Calculated properties

Ti2CoPd (P4/mmm), (100) surface, ending in half a plane of Ti over CoPd / r²SCAN / moment within spheres of topmost atoms (Co): 0.42 μB
Cu2FeSiS4 (110) surface (Pmn2_1), FeS-terminated, with CuS beneath / r²SCAN / moment within spheres of topmost atoms (Fe): 3.24 μB
ZnMnCrS4 (011) surface (Imma), terminated by half a plane of Cr, with Zn beneath / r²SCAN / moment within spheres of topmost atoms (Cr): 3.29 μB
BiMnO(PO4) (P2_1/c), (10-1) surface plane, O-terminated, with O, O and BiMn beneath / r2SCAN+U / moment within spheres of topmost atoms (Mn): 4.07 μB
TmNi4Au (F-43m), (100) surface, ending in half a plane of Au over 2 Ni / r²SCAN (remark: 4f moments left out) / moment within spheres of topmost atoms (Ni): 0.53 μB
PuRuB2 (001) surface (Pnma), Ru-terminated, with Pu beneath / r²SCAN / moment within spheres of topmost atoms (Pu): 4.92 μB
Ba2Cu2FeF12 (1-10) surface (P-1), F-terminated, with F beneath / r²SCAN / moment within spheres of topmost atoms (Cu): 0.77 μB / moment within spheres of topmost atoms (Fe): 3.89 μB
Y2CoRu3 (10-11) surface (R-3m), terminated by half a plane of Ru, with Y beneath / r²SCAN / moment within spheres of topmost atoms (Co): 1.77 μB
triclinic CuWO4 (101) surface, O-terminated, with O beneath / r²SCAN / moment within spheres of topmost atoms (Cu): 0.63 μB
GaCr(BO3)2 (R-3), (10-14) surface, ending in 2 O over GaCrB2O2 / r2SCAN+U / moment within spheres of topmost atoms (Cr): 2.39 μB
BaCe2ZnS5 (I4/mcm), (101) surface, ending in half a plane of S over S and Ce / r²SCAN / moment within spheres of topmost atoms (Ce): 0.99 μB
TiCrC2 (0001) surface (P6_3/mmc), terminated by half a plane of Ti, with C beneath / r²SCAN / moment within spheres of topmost atoms (Cr): 0.46 μB
β-FeSe (P4/nmm), (001) surface, ending in Se over 2 Fe / r2SCAN+rVV10 / moment within spheres of topmost atoms (Fe): 3.05 μB
AgCr2Te4 (111) surface (Fd-3m), terminated by half a plane of Cr, with Ag beneath / r2SCAN+rVV10 / moment within spheres of topmost atoms (Cr): 3.60 μB
SrMnO3 (C2221), (110) surface, ending in Sr over O / r2SCAN+U / moment within spheres of topmost atoms (Mn): 2.44 μB
MnGa2O4 (Fd-3m), (110) surface, ending in half a plane of Ga over O / r2SCAN+U / moment within spheres of topmost atoms (Mn): 4.05 μB